Computed values

formula & symmetry & case & experiment & method & result \\
\hline
SnSe2 (tin(IV) selenide) & No. 122 & - & SnSe2 (P-3m1): refractive index = 2.88 (at 589 nm, least principal value) & hybrid DFT (HSE06) & threshold energy for strong absorption (10 per micrometer) 2.758 eV; optical reflectance for 589 nm light 23.40 %; refractive index n (λ = 589 nm) 2.874; absorption index k at 589 nm 0.004; refractive index n (λ = 193 nm) 1.807; absorption index k at 193 nm 1.729 \\
YbSnI4 & No. 10 & - & - & hybrid DFT (HSE06) & calculated energy gap 2.42 eV \\
junction between In0.1875Ga0.8125P0.5Sb0.5 and AlP, pseudomorphic on GaAs(110) & - & - & - & HSE06+SOC & band offset CBM(AlP) − CBM(In0.1875Ga0.8125P0.5Sb0.5) -0.140 eV; band offset VBM(In0.1875Ga0.8125P0.5Sb0.5) − VBM(AlP) 1.39 eV; calculated band gap of In0.1875Ga0.8125P0.5Sb0.5 0.800 eV; calculated band gap of AlP 2.05 eV \\
Pb2O3 (lead sesquioxide) & No. 14 & under an applied pressure of 16 GPa & - & DFT (PBEsol) & lowest ω_opt(Γ) (< 0 if imaginary) 48.40 1/cm \\